Computed values

Q: What does r2SCAN+rVV10 give for ScZn10Al2 (Immm)?
A: The ω_p (maximum over directions) is 5.75 eV and the ħω_p,max − ħω_p,min is 1.19 eV.